Crystal & Space group & System & Theory & Remark & Result & experimental value \\
\hline
As1 Bi1 Se3 & No. 11 & - & r2SCAN+rVV10 & elastically unstable & C$_{11}$ 28.7 GPa; C$_{12}$ 8.9 GPa; C$_{13}$ 18.6 GPa; C$_{22}$ 33.3 GPa; C$_{23}$ 11.8 GPa; C$_{33}$ 55.0 GPa & - \\
BaSr5Si2O10 & Fmm2 & - & r2SCAN+D3(BJ) & - & total (electronic + ionic) dielectric constant 22 & - \\
Cu1 Mg1 Pd2 & No. 139 & - & r2SCAN meta-GGA & - & volume per atom 14 Å3/atom & - \\
Ag2 Cd1 O4 & No. 88 & vacancy on the Ag sublattice & r2SCAN with HSE06 band edges & - & acceptor ionization energy (1-/0) 1.64 eV; (1-/0) level's depth below the conduction band minimum 0.51 eV & - \\
F4 H1 Li5 & No. 166 & +3% biaxial strain in the (0001) plane & DFT (PBEsol) & - & lowest zone-centre optic mode frequency (negative when imaginary) 105.0 cm⁻¹; mean clamped-ion dielectric constant 2.363; isotropically averaged refractive index n(λ → ∞) 1.537; signed birefringence (n$_ε$ − n$_ω$) -0.054 & - \\
ordered Sr$_{0.5}$Ca$_{0.5}$Pd$_2$ & No. 216 & - & r2SCAN meta-GGA & - & modulus of rigidity 35.9 GPa; elastic modulus 96.0 GPa; transverse contraction ratio 0.34; density ρ 7.85 g/cm³; bulk modulus 97.1 GPa; universal elastic anisotropy (A$_U$) 0.33 & - \\
Al2 As1 Ga2 In2 Sb5 & No. 1 & - & DFT (PBEsol) & - & volume per atom 29 Å3/atom & - \\
Cr1 Rh8 & No. 139 & - & r2SCAN meta-GGA & - & principal component of the electric field gradient at the chromium site -0.07 ×10²¹ V/m²; Cr quadrupolar asymmetry parameter η$_Q$ 0.00; magnitude of the Cr quadrupole coupling constant 0.237 MHz; highest Cr NQR frequency 0.119 MHz & - \\
C2 Ge1 N1 Nb4 & No. 187 & - & r2SCAN meta-GGA & - & ρλ along the worst axis 18.3 ×10⁻¹⁶ Ω m² & - \\
Ga2 La8 Pd1 & No. 12 & - & r2SCAN meta-GGA & - & B$_0$ 39 GPa & - \\
Au1 Ba2 Pd1 & No. 123 & - & r2SCAN meta-GGA & - & formation energy per atom -0.7 eV per atom & - \\
wurtzite-derived Mg$_2$PN$_3$ & - & S replacing N, site 8b at 0.14 0.2 0.55 & r2SCAN with HSE06 band edges & - & ZPL position for hole capture by a center of charge -1 2.97 eV; Franck–Condon relaxation energy on hole trapping by the -1 charge state 1.31 eV; mean energy of the phonons coupled to hole capture by a centre of charge -1 73 meV; lower bound to the Huang-Rhys S factor for hole capture at a centre in charge state -1 17.9; classical barrier for nonradiative hole capture in charge state -1 0.53 eV; E$_{em}$ (radiative h⁺ capture, initial charge -1) 1.66 eV & - \\
Ti3SnH2 & Ama2 & - & r2SCAN meta-GGA & - & total spin moment (SOC included) 1.27 μB per formula unit & - \\
beta-Ga2O3 & C2/m & S on O's site next to Zr on Ga's site & PBE0 & - & binding energy for (S$_{\mathrm{O}}$–Zr$_{\mathrm{Ga}}$)$^{3+}$ from S$_{\mathrm{O}}^{2+}$ + Zr$_{\mathrm{Ga}}^{1+}$ (positive = bound) -1.09 eV; binding energy for (S$_{\mathrm{O}}$–Zr$_{\mathrm{Ga}}$)$^{1+}$ from S$_{\mathrm{O}}^{0}$ + Zr$_{\mathrm{Ga}}^{1+}$ (positive = bound) -0.57 eV & - \\
P4 Ru6 Zn1 & No. 187 & - & r2SCAN meta-GGA & - & Fermi-level density of states 0.43 per eV per atom & - \\
Ga1 Pd5 & No. 189 & - & PET-MAD-S 1.6 (machine-learned potential) & - & C$_{44}$ 20.71 GPa; polycrystalline Poisson's ratio ν (Hill average) 0.422; v$_L$ (polycrystal) 4.142 km s⁻¹; polycrystalline shear wave velocity 1.520 km s⁻¹; Debye temperature derived from elastic moduli 209.4 K & - \\
C$_{16}$H$_{20}$O$_3$ & No. 2 & - & r2SCAN+rVV10 & - & formation energy per atom -0.2 eV per atom & - \\
Hf2 Mg1 Ni2 & - & film, in (100) orientation,, about 7 Å thick (on the ordered crystal's own axes) & HISS & - & electronic density of states near the Fermi level (within about 0.2 eV) 0.478 states/eV per atom & - \\
Hf4 In1 Mn1 & No. 15 & - & r2SCAN meta-GGA & - & DOS(E$_F$) (with SOC) 0.85 per eV per atom & - \\
Pt1 Ti5 & No. 65 & - & r2SCAN meta-GGA & The state that began with all its spins parallel has lost its moments, and lies 64 meV per spin above this order in r2SCAN, which is far less than parallel spins do in the model. So its spins don't follow the model, and none of these values can be relied on & θ$_{CW}$ -328 K & - \\
Al1 Au14 Cr1 & No. 38 & - & r2SCAN meta-GGA & - & Fermi-level density of states 0.30 per eV per atom & - \\
Cr2 Zr1 & No. 63 & - & r2SCAN meta-GGA & - & modulus of rigidity 44.3 GPa; elastic modulus 113 GPa; transverse contraction ratio 0.28; density ρ 6.50 g/cm³; bulk modulus 84.4 GPa; universal elastic anisotropy (A$_U$) 0.51 & Cr2 Zr1 (phase not stated): density = 6.8 g/cm³; Cr2 Zr1 (C15, Fd-3m): bulk modulus = 162 GPa \\
FeSn3 & Cmce & - & r2SCAN meta-GGA & - & Fe 3d orbital occupancy per atom 6.8; mean energy of the filled iron 3d states measured from the Fermi level -2.53 eV; Sn 5s orbital occupancy per atom 1.5; mean energy of the filled tin 5s states measured from the Fermi level -7.28 eV; Sn 5p orbital occupancy per atom 2.6; mean energy of the filled tin 5p states measured from the Fermi level -3.42 eV & - \\
melt-quenched amorphous In$_2$O$_3$-SiO$_2$-Ga$_2$O$_3$-WO$_3$ (38.8 mol% SiO$_2$, 11.9 mol% WO$_3$ and 7.5 mol% Ga$_2$O$_3$, balance In$_2$O$_3$) & - & - & r2SCAN+rVV10 & a learned potential made the glass & density ρ 5.487 g/cm³; Young's modulus E 82.612 GPa; cation coordination number (mean) 5.028; bond length (mean) 1.993 Å; formation energy relative to the pure elements -2.170 eV per atom & - \\